Calculated properties

CaPdGe (space group No. 62) / r2SCAN / interband ε2 at 0.5 eV 73 / interband ε2 at 0.75 eV 40 / interband ε2 at 1 eV 28 / interband ε2 at 1.25 eV 21 / interband ε2 at 1.5 eV 13 / interband ε2 at 2 eV 6.9
Ca4ScSn3 (space group No. 140) / r2SCAN / interband ε2 at 0.5 eV 1.2 / interband ε2 at 0.75 eV 3.2 / interband ε2 at 1 eV 6.6 / interband ε2 at 1.25 eV 13 / interband ε2 at 1.5 eV 16 / interband ε2 at 2 eV 18
Ca2La2Pd3 (space group No. 166) / r2SCAN / interband ε2 at 3 eV 6.1 / interband ε2 at 5 eV 6.6
MoCr3 (space group No. 225) / r2SCAN / interband ε2 at 0.5 eV 37 / interband ε2 at 0.75 eV 16 / interband ε2 at 1 eV 11 / interband ε2 at 1.25 eV 14 / interband ε2 at 1.5 eV 21 / interband ε2 at 2 eV 36